Simulation summary

1. LiRbH2Br2Cl2 (C2, #5), +1.2% uniaxial strain parallel to [010]: r2SCAN direction-averaged hole mass mh (harmonic mean) 2.025 m₀
2. potassium ytterbium selenide (P6_3/mmc, #194): mTASK (remark: 4f levels left out) direction-averaged hole mass mh (harmonic mean) 0.601 m₀
3. CuYS2 (P3m1, #156): PBEsol direction-averaged hole mass mh (harmonic mean) 0.409 m₀, VRH shear modulus G 37.45 GPa, E_VRH 97.85 GPa, elastic stiffness constant C11 149.1 GPa, elastic stiffness constant C12 50.16 GPa
4. VCa2O3 (Immm, #71): r2SCAN (remark: doubtful) direction-averaged hole mass mh (harmonic mean) 4.956 m₀